{"compound": "ZnPdF6", "space_group": "R-3", "system": "In on Zn's site", "method": "DD-RSH-CAM", "remark": "further charges may be stable", "(0/+1) donor level above the valence band [eV]": 4.48, "donor ionization energy (0/+1) [eV]": 2.23}